DFT results

LDA run on As5 Ga2 In4 P1 (space group Cm, #8) finished: cell volume (24 atoms) = 606.1 Å³
PET-OMat-S (machine-learned potential) run on CdGePAs (space group I212121) finished: cell volume = 395.3 Å³, number of formula units Z = 4, volume per atom = 24.71 Å³
r²SCAN run on As1 Ga2 N1 (space group Pmc21, #26) finished: cell volume = 130.8 Å³, number of atoms in the cell = 8
r²SCAN run on B1 N1 Zr4 (space group Imma, #74) finished: cell volume (24 atoms) = 423.1 Å³
GGA-PBE run on zinc-blende SnC (space group F-43m, #216) finished: cell volume = 131.8 Å³, number of atoms in the cell = 8, volume per atom = 16.48 Å³
PET-OMat-S (machine-learned potential) run on Co1 Ir3 (space group I4/mmm, #139) finished: cell volume (8 atoms) = 109.0 Å³, volume per atom = 13.63 Å³
r²SCAN run on Al3 B16 Mg4 Sc1 (space group P6/mmm, #191) finished: cell volume (24 atoms) = 218.6 Å³
HSE run on Ca1 N1 P1 (space group P21/m, #11) finished: cell volume (6 atoms) = 99.31 Å³, volume per atom = 16.55 Å³
r2SCAN+rVV10 run on Ca6 Se5 Te1 (space group C2/m, #12) finished: cell volume = 643.0 Å³, number of formula units Z = 2, volume per atom = 26.79 Å³
CHGNet 0.3.0 (machine-learned potential) run on Hf1 O8 V2 Zr1 (space group C222, #21) finished: cell volume (24 atoms) = 313.4 Å³
GGA-PBEsol run on Cu1 Ir7 (space group Fm-3m, #225) finished: cell volume (32 atoms) = 442.2 Å³
HSEsol run on As1 Cd1 K1 (space group P63/mmc, #194) finished: cell volume = 174.8 Å³, number of formula units Z = 2